Calculated properties

1. PbSn2S3 (P-3m1): PBEsol unit cell volume 146.1 Å³, number of formula units Z 1